Formula, Space group, Theory, Result
β-silver(I) telluride, #14, r2SCAN, unit-cell volume 276.6 Å³; number of formula units Z 4; volume per atom 23.05 Å³
orthorhombic BaCaZn4As4, #65, SevenNet-0 (machine-learned potential), cell volume 449.1 Å³; number of formula units Z 2
tetragonal LiAgMoO4, #82, PET-MAD-S 1.6 (machine-learned potential), volume of the conventional unit cell 222.4 Å³; number of formula units Z 2; volume per atom 15.89 Å³
tetragonal Ta2Os, #139, PBE, unit cell volume 101.1 Å³; number of formula units Z 2
orthorhombic Cs2SrSnI6, #31, r2SCAN, unit cell volume 936.6 Å³; number of formula units Z 2
C3Cl3BrN2S3, P21/m, r²SCAN+D3(BJ)+SOC, unit-cell volume (24 atoms) 513.6 Å³
rhombohedral In3AlO6, #148, HSE06, unit cell volume (hexagonal axes) 706.2 Å³; number of formula units Z 6
Sr2TiZrO6, I4/m, PBEsol, unit cell volume 257.2 Å³; number of atoms in the cell 20; volume per atom 12.86 Å³
Co5Ni4Pt4, I4/m, r2SCAN, conventional cell volume 319.5 Å³; number of formula units Z 2
Cu12Ga3Al, Im-3m, r2SCAN, volume of the unit cell 387.8 Å³; number of atoms in the cell 32
cubic Ba3Sc2Ir2O12, #224, r2SCAN, unit-cell volume 526.3 Å³; number of formula units Z 2
Mg2Pd, P-62m, r2SCAN, unit cell volume 160.9 Å³; number of atoms in the cell 9; volume per atom 17.88 Å³
orthorhombic NiAg3, #47, r2SCAN, unit cell volume 62.06 Å³; number of formula units Z 1
FeB3, Pmm2, r2SCAN, unit cell volume (16 atoms) 115.7 Å³; volume per atom 7.230 Å³
tetragonal CuPS3, #136, HSE06, cell volume V 440.8 Å³; number of atoms in the cell 20
hexagonal BaHfNi4Al6, #191, SevenNet-0 (machine-learned potential), volume of the unit cell (Z = 1) 195.5 Å³